First-principles data

Fe3Rh4 (R-3), (3-2-12) surface | DFT (r2SCAN) | surface energy: 2.14 J/m2
V<sub>6</sub>AlGe (P4/mmm, no. 123), (001) surface plane | DFT (r2SCAN) | surface energy: 2.16 J/m2
Ba2HfS4 (I4/mmm), (110) surface | DFT (r2SCAN) | surface energy: 0.52 J/m2
PdAu<sub>6</sub> (R-3m, no. 166), (10-10) surface plane | DFT-PBEsol | surface energy: 1.21 J/m2
ThTaC<sub>2</sub> (Pnma, no. 62), (103) surface plane | DFT (r2SCAN) | surface energy: 2.07 J/m2
Cr2GeC MAX phase (P63/mmc), (10-10) surface | DFT (r2SCAN) | surface energy: 1.60 J/m2
HfTi<sub>2</sub>Au<sub>6</sub> (Immm, no. 71), (211) surface plane | DFT (r2SCAN) | surface energy: 1.60 J/m2
SrCuZn3 (Cmcm), (100) surface, 6.0 Å film | DFT (r2SCAN) | surface energy: 0.83 J/m2
iridium trioxide (R-3c, no. 167), (11-20) surface plane, outermost layer 3 O, subsurface 2 Ir | DFT (r2SCAN) | surface energy: 0.95 J/m2
lead nickel vanadate (R-3, no. 148), (0001) surface plane | r²SCAN+U (remark: may be polar) | surface energy: 1.57 J/m2
alpha-RhBi<sub>2</sub>, (001) surface plane | r²SCAN+rVV10 | surface energy: 0.98 J/m2
HgIn2SnAs4 (I-42m), (103) surface | r²SCAN+rVV10 | surface energy: 0.66 J/m2